First-principles data

HSE06 gives the Mo-Co compound Mo2Co in I4/mcm, No. 140 a volume of the conventional unit cell (Z = 4) of 163.3 Å³. PET-MAD-S 1.6 (machine-learned potential) gives InGa3PBi3 in Amm2, No. 38 a volume of the conventional unit cell of 489.2 Å³, a number of atoms in the cell of 16 and a volume per atom of 30.57 Å³.